First-principles data

Calculations on LiCdBi (F-43m) with vdW-DF-cx yield a unit-cell volume (12 atoms) of 316.5 Å³ and a volume per atom of 26.38 Å³.

Calculations on SnSiS3 (P2_1/c) with r2SCAN+rVV10 yield a cell volume V of 516.4 Å³ and a number of formula units Z of 4.